Calculated properties

Compound & Space group & System & Theory & Remark & Result \\
\hline
SrAgSCl & P4/nmm & +2.4% uniaxial strain along [001], other dimensions held & DFT (PBEsol) & doubtful & static k value 41.0 \\
Hg2CdSeS2 & Cmc21 & n-type conduction & r²SCAN+SOC & The undoped crystal's own electrons and holes change the coefficient by 10 μV/K or more up to 10¹⁸ per cm³ at 600 K and up to 10¹⁸ at 900 K, and the second set's often at heavier doping and lower temperature too. Those values hang on the gap, and on giving electrons and holes the same relaxation time. r2SCAN usually makes a gap too narrow. HSE06 gives these bands a gap of 0.79 eV & thermopower at 600 K for a doping level of 1e+18 cm⁻³ -187 uV/K; thermopower at 600 K for a doping level of 1e+19 cm⁻³ -90 uV/K \\